DFT results

- orthorhombic Co1 Hf2 Pt5 (space group Amm2, #38): r²SCAN total magnetic moment 1.57 μB per formula unit
- cubic B24 Cu6 S13 (space group F23, #196): r2SCANh total magnetic moment 0.00 μB per formula unit
- tetragonal As2 Ca1 Co1 Ni1 (space group I$\bar{4}$m2, #119): r²SCAN total magnetic moment 1.64 μB per formula unit
- monoclinic C1 Fe2 Ge2 Sc1 Zr1 (space group Cm, #8): r²SCAN total magnetic moment 0.00 μB per formula unit
- monoclinic Se2 Sn1 Y3 (space group C2/c, #15): r²SCAN total magnetic moment 0.00 μB per formula unit
- triclinic Cr3 Fe1 O12 Tb4 (space group P$\bar{1}$, #2): r2SCAN+rVV10 (remark: 4f moments left out) total magnetic moment 2.0 μB per formula unit
- tetragonal F2 Hg1 (space group P4/nmm, #129): r2SCAN+D4 total magnetic moment 0.00 μB per formula unit
- cubic Hf2 Mn1 Ru1 (space group Fm$\bar{3}$m, #225): r²SCAN total magnetic moment 0.48 μB per formula unit
- cubic As1 Cl6 Cs2 Tl1 (space group Fm$\bar{3}$m, #225): r²SCAN total magnetic moment 0.00 μB per formula unit
- hexagonal Ga1 O4 Rb1 Si1 (space group P6$_{3}$, #173): GGA-PBE total magnetic moment 0.00 μB per formula unit
- tetragonal Co1 Ga7 In8 Sb16 (space group I$\bar{4}$2m, #121): r2SCANh total magnetic moment 2.70 μB per formula unit
- triclinic Ir4 La1 Nb4 O24 Sr7 (space group P1, #1): r²SCAN total magnetic moment 0.00 μB per formula unit
- trigonal Cu2 O4 Si1 Zn1 (space group P$\bar{3}$m1, #164): GGA-PBE total magnetic moment 0.00 μB per formula unit
- skutterudite Rh$_{2}$Ge$_{3}$S$_{3}$: r²SCAN total magnetic moment 0.00 μB per formula unit
- monoclinic MnSb$_{2}$S$_{4}$: HSEsol (remark: other calculations of this phase find no net moment) total magnetic moment 5.00 μB per formula unit
- MnGeF8 (space group C2/m): r2SCAN+rVV10 total magnetic moment 0.00 μB per formula unit